{"formula": "LiIrSi", "sg": "Pnma", "xc": "r²SCAN", "unit cell volume [Å³]": 176.8, "number of formula units Z": 4}
{"formula": "PbLa2Te4", "sg": "I-42d", "xc": "r²SCAN", "cell volume [Å³]": 935.2, "number of formula units Z": 4}